Compound  Space group  Case  Functional  Remark  Result
Al₂CS  I4̄2d  small electron polaron  r2SCAN  no self-trapped carrier was found  energy gain upon self-trapping 0.00 eV
AgAlTeS  Cc  -  r2SCAN and r2SCAN+rVV10  signs depend on the cell's orientation  r42^el -1.61 pm/V; r51^el 1.44 pm/V; r13^el 1.37 pm/V; r23^el -1.53 pm/V; r53^el 1.30 pm/V; r31^el 1.30 pm/V